{"compound": "Y₂TaNbO₈", "space_group": "C222, no. 21", "method": "DFT (PBEsol)", "unit cell volume (24 atoms) [Å³]": 348.1}
{"compound": "YOF", "space_group": "P4/n", "method": "r2SCAN meta-GGA", "unit cell volume [Å³]": 406.2, "number of formula units Z": 10}
{"compound": "TaNbGa₆", "space_group": "C2/m, no. 12", "method": "DFT (PBE)", "unit cell volume [Å³]": 258.0, "number of formula units Z": 2}
{"compound": "In3AlAs4", "space_group": "Pm", "method": "PET-MAD-S 1.6 (machine-learned potential)", "unit cell volume [Å³]": 215.6, "number of formula units Z": 1}
{"compound": "ZnGa₂GeN₄", "space_group": "Pmn2₁, no. 31", "method": "r2SCAN meta-GGA", "unit cell volume [Å³]": 181.8, "number of atoms in the cell": 16, "volume per atom [Å³]": 11.36}
{"compound": "LiSr₆CoTa₄O₁₈", "space_group": "P3̄, no. 147", "method": "r²SCAN+rVV10", "unit cell volume [Å³]": 370.8, "number of formula units Z": 1}
{"compound": "pseudobrookite cobalt dititanate", "method": "HSE06 hybrid DFT", "unit cell volume (Z = 4) [Å³]": 363.2}
{"compound": "Rb2UO4", "space_group": "I4/mmm", "method": "r2SCAN meta-GGA", "unit cell volume [Å³]": 265.4, "number of formula units Z": 2}
{"compound": "Si₃C", "space_group": "P3m1, no. 156", "method": "CHGNet 0.3.0 (machine-learned potential)", "unit cell volume (Z = 1) [Å³]": 56.41}
{"compound": "PtSnS₂", "space_group": "I4/mmm, no. 139", "method": "r²SCAN+rVV10", "unit cell volume (Z = 4) [Å³]": 324.8}
{"compound": "Lu₃Ni₂CuAl₃", "space_group": "P6̄2m, no. 189", "method": "r2SCAN meta-GGA", "unit cell volume [Å³]": 155.2, "number of atoms in the cell": 9}
{"compound": "Sc2AlB6", "space_group": "Pbam", "method": "r2SCAN meta-GGA", "unit cell volume [Å³]": 342.4, "number of atoms in the cell": 36}
{"compound": "C₆H₃ClF₅N", "space_group": "P1̄, no. 2", "method": "r²SCAN+rVV10", "unit cell volume [Å³]": 382.7, "number of formula units Z": 2}
{"compound": "tetragonal SrSnO3", "space_group": "I4/mcm", "method": "PET-OMat-S (machine-learned potential)", "unit cell volume (Z = 4) [Å³]": 275.2}
{"compound": "Be₃PbS₃Se", "space_group": "P3m1, no. 156", "method": "SevenNet-0+D3(BJ) (machine-learned potential)", "unit cell volume (8 atoms) [Å³]": 142.5, "volume per atom [Å³]": 17.82}
{"compound": "CdHg₃Se₂Te₂", "space_group": "Cmm2, no. 35", "method": "MACE-MPA-0 (machine-learned potential)", "unit cell volume (16 atoms) [Å³]": 542.3, "volume per atom [Å³]": 33.89}
{"compound": "rock-salt LiCl", "space_group": "Fm-3m", "method": "DFT (PBEsol)", "unit cell volume (8 atoms) [Å³]": 129.8, "volume per atom [Å³]": 16.22}
{"compound": "aluminum", "space_group": "Fm3̄m, no. 225", "method": "PET-OMAD-S (machine-learned potential)", "unit cell volume [Å³]": 64.72, "number of atoms in the cell": 4}
{"compound": "SrCuIn₅", "space_group": "P4/mmm, no. 123", "method": "r2SCAN meta-GGA", "unit cell volume (7 atoms) [Å³]": 174.2, "volume per atom [Å³]": 24.88}
{"compound": "In2TiAlSbAs3", "space_group": "Cm", "method": "DFT (PBEsol)", "unit cell volume (Z = 2) [Å³]": 424.9, "volume per atom [Å³]": 26.56}
{"compound": "CrFe₃Se₄", "space_group": "P4̄3m, no. 215", "method": "DFT (PBEsol)", "remark": "doubtful", "unit cell volume [Å³]": 158.2, "number of atoms in the cell": 8, "volume per atom [Å³]": 19.78}
{"compound": "Mg₂Ir₂Al", "space_group": "Immm, no. 71", "method": "r2SCAN meta-GGA", "unit cell volume [Å³]": 167.7, "number of atoms in the cell": 10, "volume per atom [Å³]": 16.77}
{"compound": "Hf₂SiGeTe₈", "space_group": "Cm, no. 8", "method": "PBE+D3(BJ)", "unit cell volume [Å³]": 662.9, "number of atoms in the cell": 24}
{"compound": "Sb2Y3Al3N8", "space_group": "Pm", "method": "PET-OMat-S+D3(BJ) (machine-learned potential)", "unit cell volume [Å³]": 224.5, "number of atoms in the cell": 16}
{"compound": "Hf4InBi", "space_group": "Cmmm", "method": "r2SCAN meta-GGA", "unit cell volume (Z = 2) [Å³]": 265.8}
{"compound": "SnGeSi8", "space_group": "Cm", "method": "DFT (PBEsol)", "unit cell volume (20 atoms) [Å³]": 429.8}
{"compound": "Ga₂Al₄N₃As₃", "space_group": "Cm, no. 8", "method": "r2SCAN meta-GGA", "unit cell volume (24 atoms) [Å³]": 386.5}
{"compound": "lithium zinc phosphide", "space_group": "F4̄3m, no. 216", "method": "DFT-LDA", "unit cell volume (12 atoms) [Å³]": 175.3, "volume per atom [Å³]": 14.61}
{"compound": "Ta₂Pd₄Au₃", "space_group": "C2/m, no. 12", "method": "DFT (PBEsol)", "unit cell volume [Å³]": 281.9, "number of atoms in the cell": 18}
{"compound": "CuFeHf2O6", "space_group": "P-31m", "method": "r²SCAN+U", "unit cell volume [Å³]": 128.2, "number of atoms in the cell": 10}
{"compound": "Ca4Si2Se7S", "space_group": "Pm", "method": "r2SCAN meta-GGA", "unit cell volume [Å³]": 358.5, "number of atoms in the cell": 14, "volume per atom [Å³]": 25.61}
{"compound": "K₄Li₃AgSe₄", "space_group": "I4̄2m, no. 121", "method": "DFT-LDA", "unit cell volume [Å³]": 547.9, "number of formula units Z": 2, "volume per atom [Å³]": 22.83}